PbHf2O5 (Amm2); r2SCAN with spin-orbit coupling; uniaxial spin fraction at the CB edge (r2SCAN): 97 %; r²SCAN spin-splitting energy ΔE at the CBM: 26 meV; proportion of spin along one axis at the top of the valence band (r2SCAN meta-GGA): 96 %; spin splitting at the top of the valence band with the r2SCAN meta-GGA: 22 meV; Rashba coupling strength αR at the bottom of the conduction band in r2SCAN: 0.55 eV Å
half-Heusler YNiBi (F-43m); r2SCAN with spin-orbit coupling; uniaxial spin fraction at the CB edge (r2SCAN): 50 %; r²SCAN spin-splitting energy ΔE at the CBM: 28 meV; spin splitting at the top of the valence band with the r2SCAN meta-GGA: 0.000 meV; r2SCAN valence-band split-off energy: 0.463 eV; Rashba coupling strength αR at the bottom of the conduction band in r2SCAN: 0.47 eV Å